Calculated properties

At the HISS level, hexagonal Nb₂BAs (space group P6₃/mmc) shows a c33 of 416.5 GPa, a c44 of 215.4 GPa, a Voigt-Reuss-Hill Poisson ratio ν_VRH of 0.227, a longitudinal wave velocity of the polycrystalline aggregate of 7.331 km s⁻¹, a S-wave velocity of the polycrystalline material of 4.358 km s⁻¹ and a Θ_D (elastic) of 588.9 K.